DFT results

DFT-r2SCAN run on AgTiO(PO4) (#33) finished: volume of the conventional unit cell (Z = 8) = 828.8 Å³
r2SCAN+U run on Cs2K4Cu2O5 (#5) finished: unit-cell volume (Z = 2) = 536.1 Å³
DFT-r2SCAN run on Sr5Bi2O2 (#123) finished: cell volume V = 260.6 Å³, number of formula units Z = 1, volume per atom = 28.95 Å³
r2SCAN+rVV10 run on NaCuS (P4/nmm) finished: unit cell volume (6 atoms) = 97.86 Å³, volume per atom = 16.31 Å³
EAM (force field) run on MoW3 (#225) finished: cell volume V = 254.3 Å³, number of formula units Z = 4
DFT-r2SCAN run on Y2FeAl6 (#225) (remark: doubtful) finished: cell volume = 665.1 Å³, number of atoms in the cell = 36
PET-OMat-S (machine-learned potential) run on HfSnS4 (Pc) finished: volume of the conventional unit cell = 248.3 Å³, number of formula units Z = 2
r2SCAN+rVV10 run on CrMoO4F4 (#38) finished: volume of the conventional unit cell (Z = 2) = 250.6 Å³